crystal	space group	case	experiment	theory	remark	result
CuBr	P63mc	-	CuBr (F-43m): electron mass = 0.28 m_e (from exciton shifts and reduced mass 0.23, exciton band shift ratio)	GFN1-xTB (tight binding)	-	CBM effective mass 0.32 m_0
Sc2C3N6	R-3c	-	-	r2SCAN, of the electrons alone, at long wavelengths	-	optical refractive index 2.080; linear birefringence 0.713
PdBaAs	P6_3/mmc	-	-	r²SCAN	-	electrical resistivity at 300 K 34.4 micro-ohm cm
SnMgCs2	Cmcm	-	-	HSE	-	total magnetic moment per atom 0.00 μB per atom
Cr2Sr7O11	I4/mmm	-	-	r2SCAN+U	-	mass per unit volume 5.18 g/cm3; energy relative to competing phases 30 meV per atom; DOS at the Fermi level 0.25 per eV per atom
LiN	I-4m2	-	-	PBEsol with the coupling to phonons	-	Sommerfeld constant γ 1.13 mJ/(mol K²)
HfZrB2	P4/mmm	-	-	GGA-PBE	-	min. optical phonon freq. at Γ (imag. as negative) 140.7 1/cm
MoSiC2	P6_3mc	Ta-for-Mo substitution, Ta doping level: 12.5%	-	r²SCAN	doubtful: the average over energy may be far from the value at the Fermi level itself, and can even change the other way	density of states within about 0.4 eV of the Fermi energy 0.392 states/eV per atom